{"formula": "HfSiO4", "sg": "I41/amd", "case": "P on Si's site next to Y on Hf's site", "xc": "HSE06", "transition level above valence band (+1/0) [eV]": 0.01, "transition level below conduction band (+1/0) [eV]": 7.23, "transition level above valence band (0/-2) [eV]": 5.97, "transition level below conduction band (0/-2) [eV]": 1.27}
{"formula": "AgGeSiP3", "sg": "Cm, monoclinic", "case": "Si vacancy", "xc": "HSE06", "transition level above valence band (0/-1) [eV]": 0.04, "transition level below conduction band (0/-1) [eV]": 0.27, "transition level above valence band (-1/-2) [eV]": 0.18, "transition level below conduction band (-1/-2) [eV]": 0.13}
{"formula": "BaHfN2", "sg": "P4/nmm, tetragonal", "case": "Al-on-Hf substitution", "xc": "r²SCAN with HSE06 band edges", "transition level above valence band (0/-1) [eV]": 0.71, "transition level below conduction band (0/-1) [eV]": 1.57}
{"formula": "BaPt2P3", "sg": "P21/c, monoclinic", "case": "Ge-on-P substitution, crystallographic site 4e, x/a = 0.28, y/b = 0.62, z/c = 0.58", "xc": "r²SCAN with HSE06 band edges", "remark": "further charges may be stable", "transition level above valence band (+1/-1) [eV]": 0.30, "transition level below conduction band (+1/-1) [eV]": 0.17}
{"formula": "Zn2P2S6", "sg": "C2/m", "case": "interstitial H", "xc": "DD-RSH-CAM", "transition level above valence band (+1/-1) [eV]": 2.06, "transition level below conduction band (+1/-1) [eV]": 1.65}
{"formula": "O63.64La18.18Si18.18 glass", "case": "Y-on-La substitution, ⟨…⟩ over sites", "xc": "HSE06", "remark": "this method failed its lab check; a learned potential made the glass; the carrier often lies away from the defect", "transition level above valence band (+1/0) [eV]": 0.79, "transition level below conduction band (+1/0) [eV]": 5.04, "transition level above valence band (0/-1) [eV]": 5.35, "transition level below conduction band (0/-1) [eV]": 0.48}
{"formula": "wolframite-type InNbO4", "case": "Nb antisite on the In site", "xc": "r²SCAN with HSE06 band edges", "transition level above valence band (+2/+1) [eV]": 3.68, "transition level above valence band (+1/0) [eV]": 4.08}
{"formula": "orthorhombic perovskite ScAlO3", "case": "Sc vacancy", "xc": "r²SCAN with HSE06 band edges", "transition level above valence band (-2/-3) [eV]": 2.22, "transition level below conduction band (-2/-3) [eV]": 4.36}
{"formula": "ScSiTe3", "sg": "P-31m, trigonal", "case": "I-on-Te substitution", "xc": "DD-RSH-CAM", "transition level above valence band (+1/0) [eV]": 1.33, "transition level below conduction band (+1/0) [eV]": 0.05}
{"formula": "Sr3Al2P4", "sg": "C2/c, monoclinic", "case": "Li-on-Sr substitution, crystallographic site 4e, x/a = 0, y/b = 0.1, z/c = 0.25", "xc": "r²SCAN with HSE06 band edges", "transition level above valence band (+1/-1) [eV]": 0.42, "transition level below conduction band (+1/-1) [eV]": 1.55}
{"formula": "monoclinic LaTaO4", "case": "W-on-Ta substitution", "xc": "HSE06", "transition level above valence band (+1/0) [eV]": 3.74, "transition level below conduction band (+1/0) [eV]": 1.29, "transition level above valence band (0/-1) [eV]": 4.06, "transition level below conduction band (0/-1) [eV]": 0.96, "transition level above valence band (-1/-2) [eV]": 4.76, "transition level below conduction band (-1/-2) [eV]": 0.27}
{"formula": "BaAu2SnS4", "sg": "C2221, orthorhombic", "case": "Ba vacancy", "xc": "HSE06", "transition level above valence band (0/-1) [eV]": 0.05, "transition level below conduction band (0/-1) [eV]": 1.43, "transition level above valence band (-1/-2) [eV]": 0.20, "transition level below conduction band (-1/-2) [eV]": 1.28}